With DFT-HSE06, we obtain for KInSe$_{2}$ (C2/c, #15) a volume of the unit cell of 2081 Å³ and a number of formula units Z of 16. With DFT-PBE, we obtain for AgCoO$_{2}$ (R$\bar{3}$m, #166) a volume of the unit cell (hexagonal axes) of 132.8 Å³ and a number of atoms in the cell of 12. Calculations on NaPCO (R3m, #160) with DFT-PBE (remark: doubtful: it relaxed to a cell whose proportions differ from the given one's by over 8%) yield a volume of the unit cell (hexagonal axes) of 281.5 Å³ and a number of formula units Z of 3. Calculations on In2Al3AsBi4 (R3m) with PBEsol+D3(BJ) yield a volume of the unit cell (hexagonal axes, Z = 3) of 941.7 Å³. With DFT-PBEsol, we obtain for LiIrS$_{2}$ (P6$_{3}$/mmc, #194) a volume of the unit cell of 132.1 Å³ and a number of formula units Z of 2. Calculations on LiNdTi$_{2}$O$_{6}$ (Pmc2$_{1}$, #26) with DFT-PBEsol yield a volume of the unit cell (20 atoms) of 222.0 Å³ and a volume per atom of 11.10 Å³. Calculations on IrRhZnSn (F$\bar{4}$3m, #216) with MACE-MPA-0 (machine-learned potential) yield a volume of the unit cell (Z = 4) of 246.8 Å³ and a volume per atom of 15.43 Å³. Calculations on Ba$_{4}$TeSe$_{3}$ (R$\bar{3}$m, #166) with DFT (LDA) yield a volume of the unit cell (hexagonal axes) of 856.0 Å³ and a number of formula units Z of 3. Calculations on In$_{3}$GaTe$_{2}$Se$_{2}$ (F222, #22) with PET-OMat-S (machine-learned potential) yield a volume of the unit cell (32 atoms) of 975.2 Å³. Calculations on ZnSiN$_{2}$ (R$\bar{3}$m, #166) with SevenNet-0+D3(BJ) (machine-learned potential) yield a volume of the unit cell (hexagonal axes, Z = 3) of 103.1 Å³. Calculations on Ba3YN3 (P1) with DFT-r2SCAN yield a volume of the unit cell (56 atoms) of 1518 Å³. With r²SCAN+rVV10, we obtain for In$_{4}$Bi (P$\bar{3}$m1, #164) a volume of the unit cell (5 atoms) of 136.1 Å³. Calculations on Hf$_{2}$SnPtSe$_{8}$ (P2/m, #10) with vdW-DF yield a volume of the unit cell (Z = 1) of 328.1 Å³ and a volume per atom of 27.34 Å³. Calculations on Hf$_{3}$C$_{2}$O (C2/m, #12) with DFT-PBEsol yield a volume of the unit cell (24 atoms) of 288.2 Å³. With DFT-r2SCAN, we obtain for ThMo$_{2}$Ge$_{2}$ (Imma, #74) a volume of the unit cell (20 atoms) of 401.2 Å³. With DFT-PBEsol, we obtain for half-Heusler HfNiSn a volume of the unit cell of 220.4 Å³ and a number of formula units Z of 4. With DFT-PBE, we obtain for CrPS (P2$_{1}$3, #198) a volume of the unit cell of 195.1 Å³ and a number of atoms in the cell of 12. Calculations on Mg$_{2}$Cd$_{3}$S$_{5}$ (Imm2, #44) with DFT-PBEsol yield a volume of the unit cell of 476.1 Å³ and a number of formula units Z of 2. With DFT-PBEsol, we obtain for BaMgBiTaO6 (F-43m) a volume of the unit cell (Z = 4) of 512.8 Å³ and a volume per atom of 12.82 Å³. Calculations on Al3Ga2PAs4 (Imm2) with GFN1-xTB (tight binding) yield a volume of the unit cell of 446.9 Å³ and a number of atoms in the cell of 20. With DFT-r2SCAN, we obtain for InZrTe (I4/mmm, #139) a volume of the unit cell (12 atoms) of 290.4 Å³ and a volume per atom of 24.20 Å³. Calculations on C$_{30}$H$_{18}$F$_{12}$N$_{6}$P$_{2}$RhS$_{6}$ (C2/m, #12) with r²SCAN+rVV10 yield a volume of the unit cell (150 atoms) of 1710 Å³. Calculations on GeAsTe (Pnna, #52) with DFT-r2SCAN yield a volume of the unit cell of 756.7 Å³, a number of formula units Z of 8 and a volume per atom of 31.53 Å³. Calculations on YReFe$_{2}$Si$_{2}$ (Cmmm, #65) with PET-OMat-S (machine-learned potential) yield a volume of the unit cell of 179.3 Å³, a number of formula units Z of 2 and a volume per atom of 14.94 Å³. Calculations on Sc$_{17}$Mo$_{3}$TcO$_{36}$ (P1, #1) with DFT-r2SCAN yield a volume of the unit cell (Z = 1) of 643.0 Å³. Calculations on BeAg₂I₃Br (Cm) with DFT-r2SCAN yield a volume of the unit cell of 477.3 Å³ and a number of formula units Z of 2. With DFT-r2SCAN, we obtain for Cs$_{2}$YCd$_{3}$F$_{12}$ (R$\bar{3}$m, #166) a volume of the unit cell (hexagonal axes) of 1088 Å³ and a number of atoms in the cell of 54. Calculations on NaHg$_{5}$ (Immm, #71) with DFT-r2SCAN yield a volume of the unit cell of 302.0 Å³ and a number of formula units Z of 2. Calculations on ZrSnSi$_{2}$CGe$_{3}$ (Cm, #8) with DFT-HSE06 yield a volume of the unit cell of 321.8 Å³ and a number of atoms in the cell of 16. With DFT-PBEsol, we obtain for Zr3NiGe2Si2 (Pmm2) a volume of the unit cell (Z = 1) of 134.2 Å³. Calculations on YSc$_{3}$Al$_{4}$Sn$_{4}$ (Cm, #8) with DFT-r2SCAN yield a volume of the unit cell (24 atoms) of 524.4 Å³. With DFT-PBEsol, we obtain for Cu3TaSeS2Te (Cm) a volume of the unit cell of 347.0 Å³, a number of atoms in the cell of 16 and a volume per atom of 21.69 Å³.